compound; space group; method; remark; magnetic moment [μB per formula unit]
ScCo2TmO6; Pmn21; PBE; 4f moments left out; 0.00
TlSbO2; Cc; r²SCAN+rVV10; -; 0.00
Sc2S5; Immm; r²SCAN+rVV10; -; 0.00
L12 GaNi3; -; RPBE; -; 0.83
HgMnSSe; Cm; r2SCAN; not the ground state; 5.0
Ni3Co4Al; P4/mmm; LDA; another spin order may be lower; 7.40
InBiTe2; R-3m; HSE06; -; 0.00
CoAuF6; P-1; rev-vdW-DF2; other calculations of this phase find no net moment; 4.00